DFT (PBEsol) predicts that tetragonal PtNi6Au (P4/mmm, No. 123) (-0.75% biaxial strain in the (001) plane) has a magnetization M of 0.49 μB per atom.
r2SCAN meta-GGA predicts that Cr2Pd4Cu3 (C2/m) has a magnetization M of 0.00 μB per atom.
optB88-vdW predicts that CsCl-type HoRh (remark: 4f moments left out) has a magnetization M of 0.00 μB per atom.
BLYP gives rhombohedral Mn4HgSTe4 (R3m, No. 160) (remark: not the ground state) a magnetization M of 1.98 μB per atom.
r2SCAN meta-GGA gives orthorhombic YGe (Cmcm, No. 63) a magnetization M of 0.04 μB per atom.
r²SCAN+U predicts that orthorhombic Fe3P6O20 (C222_1, No. 20) has a magnetization M of 0.21 μB per atom.
r2SCAN meta-GGA predicts that the (110) surface of MgCe (Pm-3m) (8.0 Å film) (remark: doubtful: the cell isn't fully relaxed) has a magnetization M of 0.80 μB per atom.
r2SCAN meta-GGA predicts that triclinic Am9O16 (P-1, No. 2) has a magnetization M of 1.96 μB per atom.
r2SCAN meta-GGA predicts that MgPt5Be4 (P4/mmm) has a magnetization M of 0.00 μB per atom.
r2SCAN meta-GGA gives tetragonal Fe5GeB2 (I4/mcm, No. 140) a magnetization M of 1.46 μB per atom.
LAK gives monoclinic potassium ytterbium tungstate a magnetization M of 0.08 μB per atom.
DFT-LDA gives tetragonal FePdPt2 (P4/mmm, No. 123) a magnetization M of 1.04 μB per atom.
r2SCAN meta-GGA gives tetragonal GdY3Ag4 (P4/mmm, No. 123) a magnetization M of 0.00 μB per atom.
r2SCAN meta-GGA predicts that trigonal Ti3WN6 (P-3, No. 147) has a magnetization M of 0.00 μB per atom.
r²SCAN+rVV10 gives rhombohedral silver hexachlororhenate (Ag2ReCl6) (R-3, No. 148) a magnetization M of 0.00 μB per atom.
r2SCAN meta-GGA gives monoclinic K2SbAsS4 (Pc, No. 7) a magnetization M of 0.00 μB per atom.
r2SCAN meta-GGA gives tetragonal CuZn2AlTe4 (I-42m, No. 121) a magnetization M of 0.00 μB per atom.
MS1 predicts that Ti3AuN (Pm-3m) (+2% biaxial strain in the (001) plane) has a magnetization M of 0.21 μB per atom.
r2SCAN meta-GGA gives monoclinic Ti4MoC5 (C2/m, No. 12) a magnetization M of 0.00 μB per atom.
vdW-DF2 predicts that trigonal Co4Pd3Ni3 (P3m1, No. 156) has a magnetization M of 0.97 μB per atom.
vdW-DF-cx gives cubic CrPt2Sn (Fm-3m, No. 225) (remark: not the ground state) a magnetization M of 0.91 μB per atom.
r2SCAN meta-GGA gives CuBO2 (I-4) a magnetization M of 0.00 μB per atom.
r2SCAN meta-GGA predicts that rhombohedral InNbO3 (R-3, No. 148) has a magnetization M of 0.00 μB per atom.
r²SCAN+rVV10 gives tetragonal Fr2AuCl4 (P4/mmm, No. 123) a magnetization M of 0.00 μB per atom.
r2SCAN meta-GGA predicts that tetragonal Ba5Sr4In4 (I4/m, No. 87) has a magnetization M of 0.07 μB per atom.
HISS predicts that trigonal MnBi2O6 (P-31m, No. 162) (remark: not the ground state) has a magnetization M of 0.56 μB per atom.
r2SCAN meta-GGA gives rhombohedral PaU3S4 (R-3m, No. 166) a magnetization M of 1.10 μB per atom.
r2SCAN meta-GGA predicts that the (10-10) surface of trigonal WCo4Al (P-3m1, No. 164) (4.0 Å film) has a magnetization M of 1.23 μB per atom.
r2SCAN meta-GGA predicts that orthorhombic ThNi (Pnma, No. 62) has a magnetization M of 0.06 μB per atom.
r²SCAN+U predicts that LuNiO3 (P21/c) has a magnetization M of 0.20 μB per atom.
r²SCAN+rVV10 predicts that tetragonal Cs2TlMnICl5 (P4/mmm, No. 123) has a magnetization M of 0.00 μB per atom.
r2SCAN meta-GGA predicts that trigonal CaAl2Si2 (P-3m1, No. 164) has a magnetization M of 0.00 μB per atom.